Q: What does r2SCAN give for BaGd2PdO5 (P4/mbm)?
A: The formation energy relative to the convex hull is 0.0 meV/atom, the E_coh is 6.05 eV/atom and the density is 8.25 g/cm^3.

Task: estimate the r²SCAN+rVV10 result for InGaS3 (Cmc21) (at 600 K).
Answer: lattice contribution to the thermal conductivity parallel to a 3.9 W m-1 K-1, lattice thermal conductivity along the b axis 0.76 W m-1 K-1 and c-axis lattice thermal conductivity 3.4 W m-1 K-1

Task: estimate the r2SCAN result for the NbCuGe (110) surface (P4/nmm, #129).
Answer: work function Φ 4.41 eV

Task: estimate the r²SCAN+rVV10 result for Mo0.75W0.25S2 on PtSeTe.
Answer: adhesion energy 16.04 meV Å⁻², interfacial distance 3.61 Å and interface dipole 0.104 eV